Simulation summary

According to PBEsol+DMFT, Mo$_{3}$Si$_{5}$C$_{8}$ [P3m1] has a coefficient of the T-linear term in the electronic heat capacity of 8.94 mJ/(mol K²).

At the PBEsol+DMFT level, CaRhZn2 [R3m] (on the lattice of CaAgZn2) shows a coefficient of the T-linear term in the electronic heat capacity of 5.052 mJ/(mol K²).

At the PBEsol+DMFT level, Co$_{2}$Cu$_{5}$Al [Pmm2] shows a coefficient of the T-linear term in the electronic heat capacity of 52.920 mJ/(mol K²).

At the PBEsol+DMFT level, LiZrIrNi [F-43m] shows a coefficient of the T-linear term in the electronic heat capacity of 2.296 mJ/(mol K²).

According to PBEsol+DMFT, WCo$_{2}$Ni [P4/mmm] has a coefficient of the T-linear term in the electronic heat capacity of 2.724 mJ/(mol K²).

At the PBEsol+DMFT level, the (110) face of Co$_{3}$CuAl$_{2}$ [P4mm] (5.9 Å thick layer) shows a coefficient of the T-linear term in the electronic heat capacity of 109.80 mJ/(mol K²).

At the PBEsol+DMFT level, VAl [Cmcm] shows a coefficient of the T-linear term in the electronic heat capacity of 4.306 mJ/(mol K²).

According to PBEsol+DMFT, C15 TiCo$_{2}$ has a coefficient of the T-linear term in the electronic heat capacity of 15.237 mJ/(mol K²).

At the PBEsol+DMFT level, Hf$_{2}$ZrFe$_{4}$Ge$_{4}$ [Immm] shows a coefficient of the T-linear term in the electronic heat capacity of 51.70 mJ/(mol K²).

According to PBEsol+DMFT, ZrVS$_{2}$Se$_{2}$ [P-6m2] (in the MoVS$_{2}$Se$_{2}$ lattice) has a coefficient of the T-linear term in the electronic heat capacity of 15.372 mJ/(mol K²).

According to PBEsol+DMFT, YFe2CoC [P4/mmm] has a coefficient of the T-linear term in the electronic heat capacity of 62.55 mJ/(mol K²).

According to PBEsol+DMFT, ZrNbN$_{2}$ [P4/mmm] (shear strain of +3.38% between the [110] and [001] directions) has a coefficient of the T-linear term in the electronic heat capacity of 4.684 mJ/(mol K²).